When Hf2RuAu (space group #225) is calculated with r2SCAN+D3(BJ)+SOC, the formation energy from the elements is -0.53 eV atom⁻¹.